First-principles data

Calculations on triclinic Ni2CoMn3(PO4)6 [P1] with r²SCAN+U yield a per-atom electron population of the occupied Ni(3d) states of 8.2, a DOS-weighted average of E − E_VBM over occupied Ni 3d states of -3.63 eV, a per-atom electron population of the occupied Co(3d) states of 6.7, a DOS-weighted average of E − E_VBM over occupied Co 3d states of -5.57 eV, a per-atom electron population of the occupied Mn(3d) states of 4.8 and a DOS-weighted average of E − E_VBM over occupied Mn 3d states of -4.79 eV.

Calculations on triclinic C11H10BrN3O [P-1] with r²SCAN+rVV10 yield a per-atom electron population of the occupied N(2p) states of 3.1, a DOS-weighted average of E − E_VBM over occupied N 2p states of -4.42 eV, a per-atom electron population of the occupied Br(4p) states of 5.0 and a DOS-weighted average of E − E_VBM over occupied Br 4p states of -2.02 eV.

With r2SCAN, we obtain for tetragonal Ba5Cu2In [I4/mcm] a per-atom electron population of the occupied In(5p) states of 3.5 and an occupied In 5p band center relative to the Fermi level of -0.86 eV.

Calculations on ZrCrAs2 [P-3m1] with r2SCAN yield a per-atom electron population of the occupied As(4p) states of 3.8 and an occupied As 4p band center relative to the Fermi level of -3.33 eV.

Calculations on C15H17N3O [P-1] with r²SCAN+rVV10 yield a per-atom electron population of the occupied N(2p) states of 3.7 and a DOS-weighted average of E − E_VBM over occupied N 2p states of -4.34 eV.

Calculations on orthorhombic YMg5Au2 [Immm] with r2SCAN yield a per-atom electron population of the occupied Y(4d) states of 2.3, an occupied Y 4d band center relative to the Fermi level of -1.85 eV, a per-atom electron population of the occupied Au(5d) states of 9.8 and an occupied Au 5d band center relative to the Fermi level of -5.22 eV.

Calculations on tetragonal SrRh2Si2 [I4/mmm] with r2SCAN yield a per-atom electron population of the occupied Rh(4d) states of 8.4, an occupied Rh 4d band center relative to the Fermi level of -3.40 eV, a per-atom electron population of the occupied Si(3p) states of 2.9 and an occupied Si 3p band center relative to the Fermi level of -3.60 eV.

With r2SCAN, we obtain for YCrS3 [Pnma] a per-atom electron population of the occupied Y(4d) states of 1.8, a per-atom electron population of the occupied Cr(3d) states of 4.7, a DOS-weighted average of E − E_VBM over occupied Cr 3d states of -2.27 eV, a per-atom electron population of the occupied S(3p) states of 4.7 and a DOS-weighted average of E − E_VBM over occupied S 3p states of -2.64 eV.

Calculations on Ba2Zn2Si3 [Cmcm] with r2SCAN yield a per-atom electron population of the occupied Ba(5p) states of 6.0, an occupied Ba 5p band center relative to the Fermi level of -13.68 eV, a per-atom electron population of the occupied Zn(3d) states of 10, an occupied Zn 3d band center relative to the Fermi level of -7.73 eV, a per-atom electron population of the occupied Si(3p) states of 3.7 and an occupied Si 3p band center relative to the Fermi level of -2.74 eV.

With r2SCAN, we obtain for LaPtIn2 [Cmcm] a per-atom electron population of the occupied In(5s) states of 1.1, an occupied In 5s band center relative to the Fermi level of -5.84 eV, a per-atom electron population of the occupied In(5p) states of 2.1 and an occupied In 5p band center relative to the Fermi level of -2.73 eV.

With r2SCAN, we obtain for tetragonal CaCoIrAs2 [I-4m2] a per-atom electron population of the occupied As(4p) states of 3.8 and an occupied As 4p band center relative to the Fermi level of -4.88 eV.

With r2SCAN, we obtain for orthorhombic La2Cu2O5 [Pbam] a per-atom electron population of the occupied La(5d) states of 1.2, a DOS-weighted average of E − E_VBM over occupied La 5d states of -3.68 eV, a per-atom electron population of the occupied La(4f) states of 0.2, a DOS-weighted average of E − E_VBM over occupied La 4f states of -2.61 eV, a per-atom electron population of the occupied Cu(3d) states of 9.2 and a DOS-weighted average of E − E_VBM over occupied Cu 3d states of -2.64 eV.

With r2SCAN, we obtain for orthorhombic KBePO4 (potassium beryllium phosphate) [Pna21] a per-atom electron population of the occupied K(3p) states of 6.0, a DOS-weighted average of E − E_VBM over occupied K 3p states of -11.23 eV, a per-atom electron population of the occupied P(3p) states of 1.1, a DOS-weighted average of E − E_VBM over occupied P 3p states of -5.19 eV, a per-atom electron population of the occupied O(2p) states of 5.1 and a DOS-weighted average of E − E_VBM over occupied O 2p states of -2.73 eV.

With r2SCAN, we obtain for tetragonal HfCrGe [I4/mmm] a per-atom electron population of the occupied Hf(5d) states of 3.1, an occupied Hf 5d band center relative to the Fermi level of -2.37 eV, a per-atom electron population of the occupied Cr(3d) states of 5.0, an occupied Cr 3d band center relative to the Fermi level of -2.34 eV, a per-atom electron population of the occupied Ge(4s) states of 1.3 and an occupied Ge 4s band center relative to the Fermi level of -9.58 eV.

With r2SCAN, we obtain for orthorhombic La2CuSn3 [Fmmm] a per-atom electron population of the occupied La(5d) states of 2.2, an occupied La 5d band center relative to the Fermi level of -1.99 eV, a per-atom electron population of the occupied La(4f) states of 0.1, an occupied La 4f band center relative to the Fermi level of -1.68 eV, a per-atom electron population of the occupied Cu(3d) states of 9.7 and an occupied Cu 3d band center relative to the Fermi level of -3.34 eV.

Calculations on tetragonal Y2CoRhB2N2 [P-4m2] with r2SCAN yield a per-atom electron population of the occupied Y(4d) states of 1.6, an occupied Y 4d band center relative to the Fermi level of -3.88 eV, a per-atom electron population of the occupied Co(3d) states of 7.9, an occupied Co 3d band center relative to the Fermi level of -1.57 eV, a per-atom electron population of the occupied Rh(4d) states of 8.1 and an occupied Rh 4d band center relative to the Fermi level of -3.56 eV.